When Ga<sub>2</sub>Mg<sub>2</sub>Se<sub>2</sub>S<sub>3</sub> (P-3m1) (temp. 300 K) is calculated with r2SCAN+rVV10, the third-order force as a percentage of the second-order force for classical thermal displacements is 19, the four-phonon percentage of the total scattering rate of heat-carrying phonons is 7 and the coherences' conductivity κ<sub>C</sub> as a percentage of total lattice thermal conductivity is 2.
When magnesium tungstate (MgWO<sub>4</sub>) (C2) is calculated with r2SCANh, the optical permittivity ε<sub>opt</sub> is 3.63, the lowest zone-center optical phonon frequency is 66 1/cm and the frequency of the highest optical mode at the Γ point (LO–TO splitting included) is 1057 1/cm.
When Li<sub>3</sub>Cl<sub>2</sub>At (Imm2) ((001) plane strained biaxially by +1.2%) is calculated with r²SCAN, the lattice parameter a is 4.274 angstrom, the b-axis lattice constant is 12.80 angstrom, the lattice constant c is 5.482 angstrom, the mass density is 3.341 g/cm3, the average nearest-neighbor distance is 2.455 angstrom and the shortest bond length from Li to its first coordination sphere is 2.368 angstrom.
When OsCsTeO<sub>6</sub> (Imma) is calculated with r²SCAN, the hull distance is 0.0 meV/atom, the cohesive energy is 4.47 eV atom⁻¹, the mass density is 6.83 g/cm3 and the formation energy per atom including spin-orbit coupling is -1.336 eV atom⁻¹.
We ran r2SCAN+rVV10 on tetragonal Ti<sub>5</sub>Si<sub>4</sub>(101) grown on cubic Mo<sub>3</sub>Si(100), lattice match 2 and found that its ideal work of separation (W<sub>sep</sub>) is 4.15 J m-2, its shortest distance across the interface is 2.34 angstrom and its work function of Ti<sub>5</sub>Si<sub>4</sub> minus that of Mo<sub>3</sub>Si is 0.372 eV.
We ran r2SCAN+rVV10 shifted to the HSE06 gap on NdIBr2 (C2/m) and found that its n(589 nm) at 27° from c is 1.95, its n(589 nm) at 45° from the a axis is 2.01 and its refractive index at 589 nm for light polarized along b is 2.03.
We ran r²SCAN on Ni<sub>12</sub>MnGe<sub>3</sub> (P4/mmm) and found that its unscreened plasma frequency is 2.36 eV, its RMS Fermi velocity is 1.96 ×10⁵ m/s, its product of resistivity and mean free path is 21.5 ×10⁻¹⁶ Ω m², its smallest principal plasma frequency is 1.98 eV, its Drude plasma energy (maximum over directions) is 2.53 eV and its ρλ product along the best axis is 19.2 ×10⁻¹⁶ Ω m².
We ran r2SCAN with HSE06 band edges on a nitrogen self-interstitial in VBa<sub>2</sub>N<sub>3</sub> (Cmce) (growth conditions giving the lowest defect formation energy) (remark: further charges may be stable) and found that its defect formation energy ΔH<sub>D</sub>,q (q = +1, E<sub>F</sub> = E<sub>V</sub>) is 1.41 eV, its defect formation energy ΔH<sub>D</sub>,q (q = 0, E<sub>F</sub> = E<sub>V</sub>) is 1.88 eV and its defect formation energy ΔH<sub>D</sub>,q (q = -1, E<sub>F</sub> = E<sub>V</sub>) is 3.61 eV.
When magnesium incorporated on the aluminum sublattice in AlTlGeS<sub>3</sub> (P2<sub>1</sub>/m) is calculated with r2SCAN with HSE06 band edges, the E(0/-) - E<sub>VBM</sub> is 0.01 eV and the E<sub>CBM</sub> - E(0/-) is 1.10 eV.
We ran r2SCAN with HSE06 band edges on gadolinium incorporated on the calcium sublattice in double perovskite calcium magnesium tungstate (remark: further charges may be stable; Its formation energy is below zero at every Fermi level, so either the crystal takes up this defect in bulk, or a competing phase that would limit it isn't listed, or that is only the error of Gd's chemical potential; 4f levels left out) and found that its E(+/0) - E<sub>VBM</sub> is 3.94 eV and its E<sub>CBM</sub> - E(+/0) is 0.91 eV.
We ran r2SCAN+rVV10 on Bi<sub>2</sub>GaCa (P4/nmm) and found that its mean Bader atomic volume of calcium is 15.4 Å³, its mean Bader atomic volume of gallium is 22.9 Å³ and its mean Bader atomic volume of bismuth is 36.4 Å³.
We ran MACE-MPA-0 (machine-learned potential) on Sn<sub>2</sub>ZnMgO<sub>6</sub> (R3) and found that its shear modulus (VRH average) is 57.71 GPa, its VRH Young's modulus is 153.1 GPa, its elastic stiffness c11 is 269.2 GPa, its elastic stiffness c12 is 125.2 GPa, its elastic stiffness c13 is 84.11 GPa and its elastic stiffness c33 is 215.7 GPa.